Simulation summary

| formula | space group | method | remark | result |
|---|---|---|---|---|
| Li₃₂NbO₆₄Ta₃₁ | P6̄m2 | r²SCAN | - | net magnetic moment per f.u. 0.00 μB |
| Mg₂₄Se₁₃Te₁₃Tl₂ | R3 | HSEsol | - | net magnetic moment 0.00 μB per formula unit |
| Cl₃Np | P6₃/m | revM06 | other calculations of this phase find no net moment | total spin moment 4.0 μB per formula unit |
| TiTa2VS8 | P2/m | rVV10 | another spin order may be lower | net magnetic moment per f.u. 1.61 μB |
| Na3Mo2Br9 | Cm | r2SCAN+U | - | net moment 0.00 μB/formula unit |
| Fe₂P₂S₃Se₃ | Cm | HSE | another spin order may be lower | total spin moment 8.0 μB/formula unit |
| Ge₃TeZr₂ | Cmcm | r²SCAN | - | total magnetic moment per formula unit 0.00 μB |
| Hf₂O₇Sr₃ | Ccce | r²SCAN | - | total magnetic moment 0.00 μB per formula unit |